Calculated properties

We ran r2SCAN with HSE06's shift on amorphous Ge31As13Te44Se12 (remark: a learned potential made the glass) and found that its RI at 1550 nm is 4.119. When F<sub>6</sub>GaNaRb<sub>2</sub> in Fm-3m is calculated with r2SCAN, Reuss's bound at 300 K, the bulk modulus (Reuss bound) at 300 K calculated with r²SCAN is 42.3 GPa. When the (211) facet of vasilite (Pd<sub>16</sub>S<sub>7</sub>) (slab: large) is calculated with RPBE, the E<sub>ads</sub>(C) from RPBE is 2.34 eV, the E<sub>ads</sub>(O) from RPBE is 1.31 eV and the DFT-RPBE ΔΔE_ads(C − O) is 1.023 eV. We ran r2SCAN meta-GGA on CaYZn3 in Cmcm and found that its mean Bader atomic volume of calcium is 16.6 Å^3, its mean Bader atomic volume of yttrium is 16.9 Å^3 and its mean Bader atomic volume of zinc is 25.9 Å^3. We ran r2SCAN meta-GGA on wurtzite-derived Mg<sub>2</sub>N<sub>3</sub>P(010) surface and found that its specific surface energy is 1.64 J m⁻². We ran r2SCAN meta-GGA on ZnGa5 in P4/mmm and found that its energy width ΔE of the hyperbolic window is 0.00 eV and its average interband ε₂ between 800 and 2500 nm is 85. When Cu<sub>3</sub>NPd in Pm-3m is calculated with HSE06 hybrid DFT, the calculated electronic band gap is 0.00 eV. When CB electrons in Al<sub>2</sub>CO in R-3m is calculated with r2SCAN+SOC, the largest ratio of power factor to scattering time at 300 K is 2.4 ×10¹⁰ W/(m K² s), the largest ratio of power factor to scattering time at 600 K is 6.7 ×10¹⁰ W/(m K² s) and the largest ratio of power factor to scattering time at 900 K is 12 ×10¹⁰ W/(m K² s). Experimentally, SnTe (cubic, Fm-3m) has a density of 6.45 g/cm³. When SnTe in R-3m is calculated with r2SCAN+rVV10, the a-axis length is 4.298 Å, the cell length c is 25.17 Å, the ρ is 6.095 g/cm3, the mean distance to the closest neighbouring atom is 2.935 Å, the distance from tin to the closest atom in its first coordination shell is 2.935 Å and the largest Sn–ligand distance in the first coordination shell is 2.935 Å. When Si<sub>3</sub>Tc<sub>5</sub> in I4/mcm is calculated with r2SCAN meta-GGA, the atomic volume is 13.3 A^3/atom. We ran r2SCAN+rVV10 on La3Sb2Se in Immm and found that its interband part of Im ε(ω) at a photon energy of 3 eV is 9.7 and its interband part of Im ε(ω) at a photon energy of 5 eV is 7.4. When In<sub>2</sub>Te<sub>3</sub> in Imm2 is calculated with r2SCAN and r2SCAN+rVV10, the largest ω<sub>LO</sub> among the polar modes is 197 cm^-1. When Hf<sub>6</sub>InZr in Amm2 is calculated with r2SCAN meta-GGA, the volume-normalized absorption cross section of a small nanosphere in water (400–700 nm) is 17 μm²/μm³ and the volume-normalized absorption cross section of a small nanosphere in water (700–1350 nm) is 4.7 μm²/μm³. We ran r2SCAN+rVV10 on TaWTeSe3 in Pm and found that its CB effective mass m<sub>e</sub>* at 7° from the a* direction is 0.53 m_0, its electron effective mass at 7° from the c axis is 0.87 m_0 and its conduction-band effective mass along b is 1.9 m_0. We ran r2SCAN+rVV10 on Te<sub>3</sub>Tl<sub>2</sub>U in C2/m and found that its net magnetic moment μ is 0.00 μ_B/atom. When Ba<sub>6</sub>Cu<sub>2</sub>Sn<sub>7</sub> in C2/m is calculated with r2SCAN meta-GGA, the V<sub>zz</sub> at the Cu nucleus is -2.00 ×10²¹ V/m², the copper electric field gradient (EFG) asymmetry parameter is 0.08, the abs(C<sub>Q</sub>) for Cu is 10.6 MHz and the Cu NQR frequency ν<sub>NQR</sub> (highest line) is 5.31 MHz.